LaMg2Ge2 (P-3m1) by WC => mean density of states in a window of roughly ±0.2 eV centred on EF 0.546 states/eV per atom
BiTaO4 (C2/c, No. 15) by r2SCAN, averaged at 300 K => avg. mh* 0.81 m₀